DFT results

| Crystal | Space group | Method | Result |
|---|---|---|---|
| PuNa2O4 | Pbam, #55 | r2SCAN+U | unit-cell volume 188.7 Å³; number of atoms in the cell 14; volume per atom 13.48 Å³ |
| MgKP | P4/nmm, #129 | DFT-LDA | unit-cell volume (6 atoms) 141.7 Å³ |